{"compound": "SrY4In5 intermetallic", "space_group": "P4/mmm", "method": "r2SCAN", "real dielectric function ε_1(633 nm)": -4.8, "imaginary part of the relative permittivity at 633 nm": 24}
{"compound": "KBaAgVSe4", "space_group": "I-4", "method": "r2SCAN", "V/N [Å³/atom]": 29.1}